r²SCAN predicts that cubic SnFeNb (F4̄3m, no. 216) has a plasma frequency of 3.41 eV, a Fermi velocity vF (rms) of 4.86 ×10⁵ m/s, a ρλ of 21.1 ×10⁻¹⁶ Ω m² and a current spin polarisation P of -100 %.
r²SCAN gives Mg2Ag3Zn4 (C2/m) a plasma frequency of 7.37 eV, a Fermi velocity vF (rms) of 11.6 ×10⁵ m/s, a ρλ of 11.1 ×10⁻¹⁶ Ω m², a lowest free-carrier plasma energy of 6.48 eV, a max. plasma freq. of 7.97 eV and a ρ × λ (best axis) of 9.81 ×10⁻¹⁶ Ω m².
r²SCAN predicts that orthorhombic Mo₂YSiC (Cmcm, no. 63) has a plasma frequency of 3.31 eV, a Fermi velocity vF (rms) of 3.96 ×10⁵ m/s, a ρλ of 19.2 ×10⁻¹⁶ Ω m², a lowest free-carrier plasma energy of 1.82 eV, a max. plasma freq. of 4.69 eV and a ρ × λ (best axis) of 10.6 ×10⁻¹⁶ Ω m².
r2SCAN+rVV10 gives rhombohedral Nb₂CS₂ (R3̄m, no. 166) a plasma frequency of 3.95 eV, a Fermi velocity vF (rms) of 5.58 ×10⁵ m/s, a ρλ of 19.0 ×10⁻¹⁶ Ω m², a lowest free-carrier plasma energy of 1.78 eV, a max. plasma freq. of 4.68 eV and a ρ × λ (best axis) of 13.7 ×10⁻¹⁶ Ω m².
r²SCAN predicts that monoclinic ZnFe₄N (C2/c, no. 15) has a plasma frequency of 2.74 eV, a Fermi velocity vF (rms) of 2.39 ×10⁵ m/s, a ρλ of 18.0 ×10⁻¹⁶ Ω m², a lowest free-carrier plasma energy of 2.19 eV, a max. plasma freq. of 3.00 eV and a ρ × λ (best axis) of 15.8 ×10⁻¹⁶ Ω m².
r²SCAN predicts that TaNb14Pt (Cmmm) has a plasma frequency of 5.59 eV, a Fermi velocity vF (rms) of 4.55 ×10⁵ m/s, a ρλ of 7.71 ×10⁻¹⁶ Ω m², a lowest free-carrier plasma energy of 4.85 eV, a max. plasma freq. of 6.64 eV and a ρ × λ (best axis) of 5.57 ×10⁻¹⁶ Ω m².
r²SCAN predicts that cubic Al₃Fe₅ (Im3̄m, no. 229) has a plasma frequency of 5.03 eV, a Fermi velocity vF (rms) of 3.81 ×10⁵ m/s, a ρλ of 9.58 ×10⁻¹⁶ Ω m² and a current spin polarisation P of 56 %.
r²SCAN predicts that Mn7Fe3 (P21) has a plasma frequency of 1.47 eV, a Fermi velocity vF (rms) of 1.26 ×10⁵ m/s, a ρλ of 33.6 ×10⁻¹⁶ Ω m², a lowest free-carrier plasma energy of 1.32 eV, a max. plasma freq. of 1.61 eV and a ρ × λ (best axis) of 27.9 ×10⁻¹⁶ Ω m².
r2SCAN+rVV10 predicts that orthorhombic Bi₃Mg (Imm2, no. 44) has a plasma frequency of 5.93 eV, a Fermi velocity vF (rms) of 8.03 ×10⁵ m/s, a ρλ of 13.2 ×10⁻¹⁶ Ω m², a lowest free-carrier plasma energy of 3.90 eV, a max. plasma freq. of 8.20 eV and a ρ × λ (best axis) of 8.33 ×10⁻¹⁶ Ω m².
r²SCAN gives monoclinic Cu₃ZrGe₂ (C2/m, no. 12) a plasma frequency of 3.75 eV, a Fermi velocity vF (rms) of 5.80 ×10⁵ m/s, a ρλ of 21.1 ×10⁻¹⁶ Ω m², a lowest free-carrier plasma energy of 3.36 eV, a max. plasma freq. of 4.16 eV and a ρ × λ (best axis) of 17.7 ×10⁻¹⁶ Ω m².
r²SCAN predicts that orthorhombic GaAg₃Ba₂ (Imm2, no. 44) has a plasma frequency of 3.12 eV, a Fermi velocity vF (rms) of 4.07 ×10⁵ m/s, a ρλ of 24.9 ×10⁻¹⁶ Ω m², a lowest free-carrier plasma energy of 2.23 eV, a max. plasma freq. of 3.99 eV and a ρ × λ (best axis) of 18.8 ×10⁻¹⁶ Ω m².
r²SCAN gives orthorhombic SnZrRh₂ (Pmmn, no. 59) a plasma frequency of 3.72 eV, a Fermi velocity vF (rms) of 4.24 ×10⁵ m/s, a ρλ of 15.8 ×10⁻¹⁶ Ω m², a lowest free-carrier plasma energy of 1.84 eV, a max. plasma freq. of 4.80 eV and a ρ × λ (best axis) of 9.47 ×10⁻¹⁶ Ω m².